formula & space group & case & functional & remark & result \\
\hline
orthorhombic Bi3Cl4LaO4 & Amm2 & - & r2SCAN & - & energy above hull 5 meV/atom; cohesive energy 4.22 eV/atom; density 7.00 g/cm³; formation energy with spin-orbit coupling -1.827 eV/atom \\
monoclinic ordered Ba3Sb1.5As0.5 & P21/c & - & r²SCAN+rVV10 & - & bulk over shear modulus 2.83; longitudinal sound speed 2.84 km/s; transverse sound speed 1.39 km/s; mean sound speed 1.56 km/s; Debye temperature 130 K; minimum lattice thermal conductivity 0.24 W/(m K) \\
LiMo6S8 & R-3 & - & r2SCAN & - & shear modulus 30.1 GPa; Young's modulus 79.3 GPa; Poisson ratio 0.31; density 5.10 g/cm³; hydrostatic bulk modulus 69.4 GPa; universal anisotropy index 1.7 \\
a-SiC1.632 (2.324 g/cc) & - & - & r²SCAN+rVV10 & a learned potential made the glass & harmonic heat capacity (500 K) 1.06 J/(g K); harmonic heat capacity (600 K) 1.14 J/(g K) \\
tetragonal ordered Hf0.25Zr0.75VN & I4mm & - & r2SCAN & - & density 7.783 g/cm³; mean distance to the nearest neighbour 2.120 Å; lattice constant a 4.555 Å; lattice constant c 14.64 Å; mean distance from the V site to its first shell of neighbours 2.044 Å \\
Y4GeSeS2 & P2/m & - & r2SCAN & - & elastic constant (C44) 70.3 GPa; elastic constant (C55) 70.6 GPa; elastic constant (C66) 56.3 GPa; elastic constant (C15) -22.5 GPa; elastic constant (C25) 21.6 GPa; elastic constant (C35) 1.3 GPa \\
Na2PaMoO6 & C2/m & - & HSE06 & - & sizes of the largest moments within atomic spheres (Mo) 0.50 μB \\
hexagonal FeGe2Sc6 & P-62m & - & r2SCAN & - & unscreened plasma energy of free electrons 1.54 eV; least unscreened plasma energy over polarisations 1.13 eV; lowest plasmon 14.90 eV; sunlight absorbed by an opaque piece 48 %; daylight through a 10 nm film 31 %; width of hyperbolic range 0.00 eV \\
monoclinic O9Se2V2 & P21/c & vanadium-site Mn (Mn_V), 4e site (0.04, 0.17, 0.43) & r²SCAN+rVV10 with HSE06 band edges & further charges may be stable & transition level above valence band (0/-1) 1.81 eV; transition level below conduction band (0/-1) 1.49 eV \\
Sc3MoRu4 & P4/mmm & - & r2SCAN & - & mean Bader charge (Sc) 1.49 e; mean Bader charge (Mo) 0.72 e; mean Bader charge (Ru) -1.29 e \\
a-Si31.6Al2O66.3 & - & - & a learned potential & - & density 2.193 g/cm³; number density 65.875 atoms/nm³; mean coordination of the cations 3.995 \\
orthorhombic CSi3 & Pmmn & - & PET-OMat-S (machine-learned potential) & - & volume 15 Å³ per atom \\